Within r2SCAN with HSE06 band edges, a vacant silicon site (VSi) in monoclinic BaGa2Si2O8 [C2/c, no. 15] (8f (0.08, 0.36, 0.52)) (remark: further charges may be stable) is found to have a (2−/4−) defect level above the top of the valence band of 4.44 eV and a (2−/4−) defect level below the bottom of the conduction band of 1.55 eV.
Within DFT (r2SCAN), orthorhombic HoPS [Pnma, no. 62] (T = 600 K) is found to have a median MFP of heat-carrying phonons of 14 nm, a median heat-carrier speed of 2.4 km/s and a median τph (heat carriers) of 5.9 ps.
The (11-1) surface of monoclinic Cu2GeS3 [Cc] (ending in CuGe over 2 S and CuGe, from the bulk band edges) was studied in DFT (r2SCAN), where its surface electron affinity χ equals 4.3 eV.
A nitrogen-for-oxygen substitution (NO) in orthorhombic La2Zn2O5 [Pnma, no. 62] (4c (0.4, 0.25, 0.88)) was studied in r2SCAN with HSE06 band edges (remark: further charges may be stable), where its unpaired-spin count for q = 0 equals 1 and its unpaired-spin count for q = -1 equals 0.00.
orthorhombic ordered Cs0.2K0.8I [Immm, no. 71] was studied in r2SCAN+rVV10, where its rms displacement u_rms of Cs along [100] at T = 298 K equals 0.203 Å, its u_rms(Cs) along b at 298 K equals 0.164 Å, its u_rms,∥c(Cs, 298 K) equals 0.188 Å, its rms displacement u_rms of K along [100] at T = 298 K equals 0.185 Å, its u_rms(K) along b at 298 K equals 0.202 Å and its u_rms,∥c(K, 298 K) equals 0.186 Å.
tetragonal Ti2Co3Al3 [P4mm, no. 99] was studied in MACE-MPA-0 (machine-learned potential), where its elastic stiffness c44 equals 84.02 GPa, its ν_VRH equals 0.288, its polycrystalline longitudinal sound velocity equals 6.493 km/s, its transverse wave speed cT in a polycrystalline solid equals 3.541 km/s and its θD from elastic constants equals 494.4 K.
rhombohedral ordered Mg0.8Hg0.2S [R3m, no. 160] was studied in DFT (r2SCAN) (remark: signs depend on the cell's orientation), where its SHG coefficient d22 equals 10.5 pm/V, its SHG coefficient d33 equals -4.57 pm/V and its SHG coefficient d31 equals 3.74 pm/V.
tetragonal Ti5Rh4Pt [P4/mmm, no. 123] was studied in DFT (r2SCAN), where its shear modulus equals 65.3 GPa, its Young's modulus E equals 176 GPa, its Poisson's ratio ν equals 0.35, its ρ equals 9.42 g/cm³, its bulk modulus −V(∂P/∂V) equals 194 GPa and its elastic anisotropy index Aᵁ equals 0.26.
Within DFT (r2SCAN), C14 Laves phase TaCo2 is found to have a density of electronic states at εF of 1.11 per eV per atom.
Within DFT (r2SCAN), amorphous Zr–La–Al–Hf–O–N (15.4 at.% Zr, 9.5 at.% La, 8.7 at.% Al, 5.9 at.% Hf, 41.8 at.% O and 18.8 at.% N) (remark: a learned potential made the glass) is found to have a total dielectric constant (electronic + ionic) of 22.3.
A sheet of RhSbSe4 [C2/m] (2 layers) was studied in r2SCAN+D3(BJ), where its surface electron affinity χ equals 4.9 eV.
amorphous Ge10Te90 oxide was studied in r2SCAN+rVV10 (remark: a learned potential made the glass; this method failed its lab check; its conductivities tend to be low), where its vibrational thermal conductivity at 100 K in the Allen–Feldman model equals 0.299 W m⁻¹ K⁻¹, its vibrational thermal conductivity at 150 K in the Allen–Feldman model equals 0.382 W m⁻¹ K⁻¹, its vibrational thermal conductivity at 200 K in the Allen–Feldman model equals 0.441 W m⁻¹ K⁻¹, its vibrational thermal conductivity at 250 K in the Allen–Feldman model equals 0.484 W m⁻¹ K⁻¹, its vibrational thermal conductivity at 400 K in the Allen–Feldman model equals 0.556 W m⁻¹ K⁻¹ and its vibrational thermal conductivity at 500 K in the Allen–Feldman model equals 0.579 W m⁻¹ K⁻¹.
Within DFT (r2SCAN), orthorhombic Rh5PdGa6 [Immm, no. 71] is found to have a density of electronic states at εF of 0.49 per eV per atom.
tetragonal YAuNiGe2 [I-4m2, no. 119] (at the lattice parameters of YCuNiGe2) was studied in DFT (LDA), where its density of states within about 0.2 eV of the Fermi energy equals 0.376 states/eV per atom.
α-LiFeO2-type lithium indium oxide was studied in DFT (r2SCAN), where its atomic volume equals 11 Å^3/atom.
Within rVV10, InGaTe3 [P21/m] is found to have an atomic volume of 35 Å^3/atom.